Simulation summary

chalcopyrite ZnGeP₂ (I4̄2d) was studied in DFT-PBEsol, where its conventional cell volume equals 315.1 Å³, its number of formula units Z equals 4 and its volume per atom equals 19.69 Å³.

Zn₂PI (R3m) was studied in DFT-PBEsol, where its conventional cell volume (hexagonal axes) equals 301.3 Å³ and its number of atoms in the cell equals 12.

Within r2SCAN+rVV10, AlTlSe₂ (I4/mcm) is found to have a conventional cell volume of 415.0 Å³, a number of atoms in the cell of 16 and a volume per atom of 25.94 Å³.

Within DFT-r2SCAN, GaRh₂Fe₅ (I4̄m2) is found to have a conventional cell volume of 203.0 Å³, a number of atoms in the cell of 16 and a volume per atom of 12.69 Å³.

tetragonal PbTiO3 (P4mm) was studied in PET-OMAD-S (machine-learned potential), where its conventional cell volume (5 atoms) equals 63.03 Å³ and its volume per atom equals 12.61 Å³.

Within DFT (LDA), SnCu₂Au (P6̄m2) is found to have a conventional cell volume of 66.81 Å³, a number of atoms in the cell of 4 and a volume per atom of 16.70 Å³.

AlGaAs₂ (F4̄3m) was studied in DFT-PBE, where its conventional cell volume (64 atoms) equals 1522 Å³.

Cu₃LiCl₄ (I4̄2m) was studied in DFT-r2SCAN, where its conventional cell volume (16 atoms) equals 311.2 Å³.

IrLaSbO (P4/nmm) was studied in DFT-r2SCAN, where its conventional cell volume equals 160.8 Å³ and its number of atoms in the cell equals 8.

Cs2PbCl2Br2 (I4/mmm) was studied in PET-OMAD-S (machine-learned potential), where its conventional cell volume (14 atoms) equals 559.2 Å³ and its volume per atom equals 39.94 Å³.

Within PET-OMAD-S (machine-learned potential), IrTi₅ (C2/m) is found to have a conventional cell volume of 188.2 Å³, a number of atoms in the cell of 12 and a volume per atom of 15.68 Å³.

SnBaAs (P2₁/m) was studied in DFT-r2SCAN, where its conventional cell volume (Z = 2) equals 196.9 Å³.

Within DFT-r2SCAN, K₂Rb₂Cs₂O (I4₁/acd) is found to have a conventional cell volume (56 atoms) of 3674 Å³ and a volume per atom of 65.60 Å³.

GaZrHf₃Si (C2) was studied in PET-MAD-S 1.6 (machine-learned potential), where its conventional cell volume equals 231.4 Å³ and its number of atoms in the cell equals 12.

Within PET-MAD-S 1.6 (machine-learned potential), ZnMg₅Se₃Te₃ (P3m1) is found to have a conventional cell volume of 349.3 Å³ and a number of formula units Z of 1.

Within DFT-r2SCAN, Zn₂CaRb₃F₉ (P3̄m1) is found to have a conventional cell volume of 224.6 Å³ and a number of formula units Z of 1.

TlZnLuC₂ (P4̄m2) was studied in DFT-PBE, where its conventional cell volume (5 atoms) equals 91.92 Å³.

Within DFT-r2SCAN, CuPtCo₂ (Pmmm) is found to have a conventional cell volume of 49.59 Å³, a number of atoms in the cell of 4 and a volume per atom of 12.40 Å³.

Ag₃IrBa₆ (P2₁/c) was studied in DFT-r2SCAN, where its conventional cell volume equals 838.0 Å³ and its number of formula units Z equals 2.

Within DFT-PBEsol, BiTl₂IrO₈ (Cmmm) (remark: doubtful) is found to have a conventional cell volume (24 atoms) of 329.2 Å³.

Within DFT-r2SCAN, LuIr2B2 (P6222) is found to have a conventional cell volume of 213.6 Å³, a number of atoms in the cell of 15 and a volume per atom of 14.24 Å³.

Al2S3 (I41md) was studied in DFT-PBEsol, where its conventional cell volume equals 471.5 Å³, its number of formula units Z equals 4 and its volume per atom equals 23.57 Å³.

Within WC, CuAg₂Ca₃ (Cmmm) is found to have a conventional cell volume (12 atoms) of 279.9 Å³ and a volume per atom of 23.33 Å³.

Within EAM (force field), Ni₃Co₃Fe (I4mm) is found to have a conventional cell volume of 155.4 Å³, a number of atoms in the cell of 14 and a volume per atom of 11.10 Å³.

Within DFT-PBEsol, Li2CdIn (F-43m) is found to have a conventional cell volume (Z = 4) of 295.4 Å³.

Within DFT-r2SCAN, AlPtY (Pnma) is found to have a conventional cell volume of 235.2 Å³ and a number of formula units Z of 4.

Within DFT-r2SCAN, RbAsO2 (Pbcm) is found to have a conventional cell volume of 317.6 Å³ and a number of formula units Z of 4.

InAlP₂ (P4̄m2) was studied in PET-OMat-S (machine-learned potential), where its conventional cell volume equals 93.70 Å³ and its number of formula units Z equals 1.

Within r2SCAN+rVV10, Tb₈Ba₃C₄Cl₁₄ (P3̄) is found to have a conventional cell volume (29 atoms) of 737.2 Å³.

Within DFT-PBEsol, MgSiO₃ (C2/m) is found to have a conventional cell volume of 183.2 Å³, a number of formula units Z of 4 and a volume per atom of 9.161 Å³.

NiHfSi₂ (P4/nmm) was studied in DFT (LDA), where its conventional cell volume equals 113.9 Å³ and its number of formula units Z equals 2.

ZnMn₃Ba₂As₄ (C222) was studied in DFT-r2SCAN, where its conventional cell volume (20 atoms) equals 467.6 Å³.